First-principles data

Task: estimate the DFT-PBEsol result for B3 BeTe (ε_biax = +1.5% in the (001) plane).
Answer: average high-frequency dielectric constant 7.515, Tr(κ_L)/3 at 300 K 78.73 W m-1 K-1, phonon thermal conductivity perpendicular to the c-axis at 300 K 79.30 W m-1 K-1, κ_L along the c axis at 300 K 77.58 W m-1 K-1, average lattice thermal conductivity of the isotopically pure crystal at 300 K 160.1 W m-1 K-1 and directionally averaged long-wavelength refractive index 2.741
Experiment gives unstrained BeTe (F-43m) a refractive index of 2.65 (at 589 nm). Experiment gives unstrained BeTe (zinc blende, F-43m) an electronic permittivity of 7 (298 K, infrared reflection).